DFT results

formula & symmetry & theory & remark & result \\
\hline
Au$_{5}$Co$_{4}$ & I4/mmm & r²SCAN & other calculations of this phase find no net moment & magnetic moment 7.77 μB per formula unit \\
InY$_{3}$Sb$_{4}$O$_{16}$ & P2 & HSE06 & - & total magnetic moment 0.00 μB/formula unit \\
In32P31S & P-43m & r2SCAN+rVV10 & - & net magnetic moment 0.00 μB/formula unit \\
RbBa2Nb3O10 & Cmcm & r²SCAN & - & magnetic moment 0.00 μB/formula unit \\
α-Fe2O3 & R-3c & r2SCAN+U+rVV10 & - & total spin moment per formula unit 0.00 μB \\
TiMg$_{3}$O$_{5}$ & C2/m & r²SCAN & - & total spin moment per formula unit 0.00 μB \\
Al$_{2}$ZrGe & I4/mmm & r²SCAN & - & total magnetic moment 0.00 μB/formula unit \\
Zr2AlSb2 & P21 & r2SCAN+rVV10 & - & net magnetic moment 0.00 μB per formula unit \\
PtHfGe & Pnma & r²SCAN & - & magnetic moment 0.00 μB per formula unit \\
CaLa2RhO6 & R-3 & TM & another spin order may be lower & magnetic moment per formula unit 1.0 μB \\
eta-Fe$_{2}$C & - & PBEsol & - & net moment 2.96 μB/formula unit \\
AlCuLi$_{2}$P$_{2}$ & P$\bar{4}$m2 & HSE06 & - & total magnetic moment 0.00 μB per formula unit \\